Computed values

crystal  space group  system  functional  remark  result
KNa2CrF6  P21/c  -  r²SCAN+U  -  formation energy per atom -3.1 eV per atom
cesium uranium fluoride CsUF6  R-3, no. 148  -  r²SCAN+U  -  E_VBM − E_VBM(opposite spin) 2.16 eV; energy separation between the spin-up and spin-down conduction band minima 0.05 eV
La-Au-Sn compound LaAu2Sn3  C2/m, no. 12  -  r²SCAN  -  orbital-resolved DOS at EF for La 5d (eV⁻¹ per La atom) 0.41; orbital-resolved DOS at EF for La 4f (eV⁻¹ per La atom) 0.091; orbital-resolved DOS at EF for Au 5d (eV⁻¹ per Au atom) 0.074; orbital-resolved DOS at EF for Sn 5s (eV⁻¹ per Sn atom) 0.041; orbital-resolved DOS at EF for Sn 5p (eV⁻¹ per Sn atom) 0.28
aluminum tin oxide Al4SnO7  Pmn21, no. 31  -  r²SCAN  -  elastic shear modulus 37.4 GPa; Young's modulus (Y) 91.0 GPa; Poisson's coefficient ν 0.22; mass density 3.46 g cm⁻³; incompressibility K 51.7 GPa; Ranganathan–Ostoja-Starzewski anisotropy index 0.60
Sr-Ca-Mg-Ni compound SrCa2MgNi  P4/mmm, no. 123  -  r²SCAN  -  3d orbital population per Ni atom (occupied states) 9.2; occupied Ni 3d band centre relative to EF -1.55 eV
titanium tin oxide TiSnO3  P21/m, no. 11  (011) facet, top layer Sn, then O, from the bulk band edges  HSE  -  surface IP 5.9 eV
Fm-3m Au(100) on Pnma CsPbBr3(010)  -  -  r²SCAN+rVV10  -  minimum atom–atom distance between film and substrate 2.87 Å; dipole-induced potential shift at the interface 0.0919 eV
BaSr3Ir  Cmc21  -  r²SCAN+rVV10  -  computed band gap in the presence of spin-orbit coupling 0.00 eV
NaLiNpSe3  P21/m  -  r²SCAN+rVV10  -  E_coh per atom 4.14 eV per atom; mass density 5.78 g cm⁻³; E_form (SOC) -1.506 eV per atom
Mg-Ir-Pd compound Mg6IrPd2  P-3m1, no. 164  -  r²SCAN  -  average Bader charge of Mg 1.48 e; average Bader charge of Ir -2.67 e; average Bader charge of Pd -3.09 e
Zr-Al compound ZrAl  Pbcm, no. 57  -  r²SCAN  -  interband imaginary permittivity ε″ at 3 eV 13; interband imaginary permittivity ε″ at 5 eV 9.4
SrSn2Se4  Fdd2  -  HSE06, corrected for spin-orbit coupling  it relaxed far from the starting structure  computed band-gap energy 2.0 eV
NaLiHg2I6  Cm  -  r²SCAN0  -  computed Eg^dir 3.250 eV
Au(001) on YOF(0001) (rhombohedral oxyfluoride structure)  -  -  r²SCAN+rVV10  -  film–substrate separation 2.68 Å
sodium palladium carbide Na2PdC2  P-3m1, no. 164  -  r²SCAN  -  lattice vibrational free energy at 50 K 62 meV per atom; lattice vibrational free energy at 100 K 58 meV per atom; lattice vibrational free energy at 200 K 43 meV per atom; lattice vibrational free energy at 298 K 18 meV per atom; lattice vibrational free energy at 600 K -97 meV per atom; lattice vibrational free energy at 1000 K -303 meV per atom
GaInAsP  R3m, no. 160  electron transport  HSE06+SOC  -  Seebeck coefficient (1e+18 cm⁻³ doping, 600 K) -283 uV/K; Seebeck coefficient (1e+19 cm⁻³ doping, 600 K) -123 uV/K; Seebeck coefficient (1e+20 cm⁻³ doping, 600 K) -62 uV/K
strontium gallium rhodium oxide Sr3GaRhO6  R-3c, no. 167  (10-11) facet, top layer a half-occupied layer of Rh, then O  r²SCAN  -  specific surface energy 1.5 J m-2
scheelite-type AgTcO4  I41/a  -  r²SCAN  -  average Bader charge of Ag 0.87 e; average Bader charge of Tc 2.59 e; average Bader charge of O -0.87 e
Ca6ZrSe2S6  Fm-3m  -  PET-OMat-S (machine-learned potential)  -  lowest zone-center optical phonon frequency (negative if imaginary) 92.29 1/cm
TlSe-type GaInTe2  -  nickel dopant on a gallium site (Ni_Ga), on 1 of 8 sublattice sites  HSE  -  maximum spin magnetic moment on a single atom 1.386 μB
lithium hafnium titanium oxide Li4HfTiO6  C2, no. 5  -  HSE  -  computed band-gap energy 5.1 eV
BaNi2Sb2  C2/m  -  r²SCAN+rVV10  another defect is cheaper  ΔE for the lowest-energy site swap of two unlike atoms 2.73 eV
Li2Na2Cs4TeSe3  Fmm2, no. 42  at 6 GPa  PET-OMat-S (machine-learned potential)  -  lowest zone-center optical phonon frequency (negative if imaginary) 52.17 1/cm
Sc4Ir3Pd  P4/mmm  -  r²SCAN  -  dNN(Sc–Ir) 2.77 Å; dNN(Sc–Pd) 2.86 Å